LaYAl2O6 (space group P-3m1) | r2SCAN meta-GGA | conventional cell volume (Z = 1) 126.2 Å³ | volume per atom 12.62 Å³
tetragonal Y<sub>5</sub>Co<sub>2</sub>Si (space group I4/mcm) | r2SCAN meta-GGA | cell volume V (32 atoms) 754.6 Å³
Sc2O2S (space group P-3m1) | TM | volume of the conventional unit cell (Z = 1) 67.93 Å³ | volume per atom 13.59 Å³
InN (space group F-43m) | r2SCAN meta-GGA | unit cell volume (8 atoms) 125.3 Å³
trigonal Mg<sub>3</sub>S<sub>2</sub>Te (space group P-3m1) | CHGNet 0.3.0 (machine-learned potential) | volume of the conventional unit cell 248.2 Å³ | number of formula units Z 2
HfSeH2 (space group R3m) | MACE-MPA-0 (machine-learned potential) | volume of the unit cell (hexagonal axes, Z = 3) 142.5 Å³
monoclinic InGa<sub>5</sub>Se<sub>4</sub>S<sub>2</sub> (space group Cm) | PBE+D3(BJ) | conventional cell volume 585.3 Å³ | number of formula units Z 2
orthorhombic GeNF (space group Iba2) | r2SCAN+rVV10 | unit cell volume 333.8 Å³ | number of formula units Z 8